First-principles data

Q: What does DFT (r2SCAN) give for Ba3AlGe3 (Imm2)?
A: The electronic density of states at the Fermi level N(EF) is 0.39 per eV per atom.

Task: estimate the DFT (r2SCAN) result for trigonal Ag2 Pd1 Pt3 (P-3m1).
Answer: electronic density of states at the Fermi level N(EF) 0.66 per eV per atom

Task: estimate the DFT (r2SCAN) result for trigonal Be1 Cu1 P2 Sc1 (P3m1).
Answer: electronic density of states at the Fermi level N(EF) 0.051 per eV per atom

Q: What does r2SCAN+rVV10 give for monoclinic Ag2 Br8 Te1 Tl1 (P2/m)?
A: The electronic density of states at the Fermi level N(EF) is 0.16 per eV per atom.